First-principles data

Formula  Space group  Method  Result
Cu2F3  #44  r2SCAN+U  unscreened Drude plasma energy 1.82 eV; lowest unscreened intraband plasma energy over electric-field directions 0.54 eV; lowest plasmon frequency 1.71 eV; width of the transparent region above the plasmon frequency 1.11 eV; solar absorptance α_s (opaque) 81 %; T_lum (film thickness 10 nm) 87 %
ZnGa8Al6  #147  r²SCAN  unscreened Drude plasma energy 6.74 eV; lowest unscreened intraband plasma energy over electric-field directions 6.04 eV; lowest plasmon frequency 14.12 eV; plasmonic quality factor −ε_1/ε_2 at 633 nm 1.2; solar absorptance α_s (opaque) 16 %; T_lum (film thickness 10 nm) 11 %
Mg3Cu7Si4  C2/m  r²SCAN  unscreened Drude plasma energy 5.26 eV; lowest unscreened intraband plasma energy over electric-field directions 4.38 eV; lowest plasmon frequency 16.33 eV; plasmonic quality factor −ε_1/ε_2 at 633 nm 0.29; solar absorptance α_s (opaque) 36 %; T_lum (film thickness 10 nm) 24 %
Cu5As  #65  r²SCAN  unscreened Drude plasma energy 6.79 eV; lowest unscreened intraband plasma energy over electric-field directions 6.36 eV; lowest plasmon frequency 16.53 eV; plasmonic quality factor −ε_1/ε_2 at 633 nm 0.50; solar absorptance α_s (opaque) 31 %; T_lum (film thickness 10 nm) 30 %
ZrAgAu6  #12  r²SCAN  unscreened Drude plasma energy 4.52 eV; lowest unscreened intraband plasma energy over electric-field directions 4.17 eV; solar absorptance α_s (opaque) 41 %; T_lum (film thickness 10 nm) 22 %; spectral extent of optical hyperbolicity 0.00 eV; mean interband ε″ (800–2500 nm) 36
SrRh2Si  Pmmn  r²SCAN  unscreened Drude plasma energy 3.06 eV; lowest unscreened intraband plasma energy over electric-field directions 2.03 eV; lowest plasmon frequency 12.44 eV; plasmonic quality factor −ε_1/ε_2 at 633 nm 0.05; solar absorptance α_s (opaque) 48 %; T_lum (film thickness 10 nm) 31 %
Sc2RhPd  #225  r²SCAN  unscreened Drude plasma energy 5.84 eV; lowest plasmon frequency 10.72 eV; plasmonic quality factor −ε_1/ε_2 at 633 nm 0.49; solar absorptance α_s (opaque) 39 %; T_lum (film thickness 10 nm) 49 %; mean interband ε″ (800–2500 nm) 25
AuCu3-type GdSn3  -  r²SCAN  unscreened Drude plasma energy 6.76 eV; lowest plasmon frequency 14.37 eV; plasmonic quality factor −ε_1/ε_2 at 633 nm 0.66; solar absorptance α_s (opaque) 24 %; T_lum (film thickness 10 nm) 17 %; mean interband ε″ (800–2500 nm) 48
Zr5Ru6In  #71  r²SCAN  unscreened Drude plasma energy 3.63 eV; lowest unscreened intraband plasma energy over electric-field directions 3.40 eV; lowest plasmon frequency 13.10 eV; solar absorptance α_s (opaque) 47 %; T_lum (film thickness 10 nm) 21 %; spectral extent of optical hyperbolicity 0.00 eV
NdIrGe  Pnma  r²SCAN  unscreened Drude plasma energy 3.69 eV; lowest unscreened intraband plasma energy over electric-field directions 3.20 eV; lowest plasmon frequency 15.80 eV; solar absorptance α_s (opaque) 44 %; T_lum (film thickness 10 nm) 32 %; spectral extent of optical hyperbolicity 0.00 eV
Mg3Bi  #221  r²SCAN  unscreened Drude plasma energy 7.05 eV; lowest plasmon frequency 12.11 eV; plasmonic quality factor −ε_1/ε_2 at 633 nm 0.41; solar absorptance α_s (opaque) 28 %; T_lum (film thickness 10 nm) 22 %; mean interband ε″ (800–2500 nm) 38
Ti3SbN  #63  r²SCAN  unscreened Drude plasma energy 2.48 eV; lowest unscreened intraband plasma energy over electric-field directions 1.77 eV; lowest plasmon frequency 17.65 eV; plasmonic quality factor −ε_1/ε_2 at 633 nm 0.07; solar absorptance α_s (opaque) 44 %; T_lum (film thickness 10 nm) 28 %